Simulation summary

NaPd7H2 (space group #225) by DFT (r2SCAN) → volume 13 Å³/atom
CdBeSSe (space group #156) by DFT (LDA) → calculated smallest direct gap 1.817 eV